Calculated properties

Ba₃As₁₄ in P2₁/c, monoclinic, Te_{As} center, reduced coordinates (0.39, 0.56, 0.82), position 4e by HSE06 → ε(+/0) − Ev 1.25 eV, Ec − ε(+/0) 0.51 eV, ε(0/−) − Ev 1.42 eV, Ec − ε(0/−) 0.33 eV
MgNiAu₆ in P4/mmm, tetragonal by r2SCAN → saturation magnetisation μ_0M_s 0.020 T, Fermi-level spin polarization -7 %
hexagonal K₂CrF₆ by r²SCAN+U → effective DOS Nv (T = 300 K) 1.6e+21 per cm³, separation of the two highest valence bands in the VBM spin channel 0.00 eV, energy separation between the spin-up and spin-down valence-band maxima 1.54 eV
Ga₈PAs₅Sb₂ in R3m, rhombohedral by r2SCAN → average volume per atom 24 Å3/atom
LuNi₀.₅V₀.₅O₃ in Pnma, orthorhombic, random substitutional alloy by r²SCAN+U → average magnitude of the local Ni spin moment (atomic spheres) 1.66 Bohr magnetons, average magnitude of the local V spin moment (atomic spheres) 0.82 Bohr magnetons
K3Cu3Ta2S8 in C2/c by r²SCAN+rVV10 → electron effective mass along b 2.2 m_e, me* (10° from a*) 4.1 m_e, electron effective mass at 10° from the c axis 16 m_e
ordered Mg₀.₅Zn₀.₅Pt in I4/mmm, tetragonal by r2SCAN → C11 241 GPa, C12 129 GPa, C13 140 GPa, C33 194 GPa, C44 87.9 GPa, C66 107 GPa
Sc₂V₂O₇ in P-1, triclinic by r²SCAN+U → bandgap pressure coefficient αP -4.3 meV/GPa, computed bandgap volume deformation potential αV 0.65 eV, logarithmic volume derivative of the magnetic moment 0.29, bulk modulus B 150 GPa
Pd₂Pt₆In in Imm2, orthorhombic, under biaxial strain of +0.75% in the (100) plane by SevenNet-l3i5 (machine-learned potential) → average volume per atom 16 Å3/atom
MoNF3 in P-1 by r²SCAN+rVV10 → B/G 1.61, longitudinal speed of sound 3.16 km s⁻¹, shear sound velocity 1.84 km s⁻¹, average acoustic velocity 2.04 km s⁻¹, T_Debye 248 K, minimum lattice thermal conductivity κ_min 0.63 W/m-K
Sm₂O₂(CN₂) in P-3m1, trigonal by r2SCAN → E_form -2.3 eV per atom
KCdSb in P4/nmm, tetragonal, V_{Sb} center, under the most favorable growth conditions for the defect by r²SCAN+rVV10 with HSE06 band edges (remark: further charges may be stable) → defect formation energy at the valence band maximum (q = +3) 1.77 eV, defect formation energy at the valence band maximum (q = +2) 1.42 eV, defect formation energy at the valence band maximum (q = +1) 0.97 eV, defect formation energy at the valence band maximum (q = 0) 1.33 eV
Sr₃O₂(SO₄) in P2₁/m, monoclinic by r2SCAN → magnetization M 0.0 μ_B/atom
Ca₂CuF₈ in C2/m, monoclinic, (110) slab, F-terminated, with F and Ca beneath, from the bulk band edges by r2SCAN (remark: The electron affinity lies outside the usual range, so it may be wrong) → surface electron affinity χ 8.1 eV
ordered ScSe₀.₂₅S₀.₇₅ in Cmmm, orthorhombic by r2SCAN → phonon energy ħω below which 50% of the resistivity ρ(77 K) arises 16 meV
Sc₂RhIr in P4/mmm, tetragonal by r2SCAN → ε2 at 3 eV excluding the intraband (Drude) term 6.2, ε2 at 5 eV excluding the intraband (Drude) term 18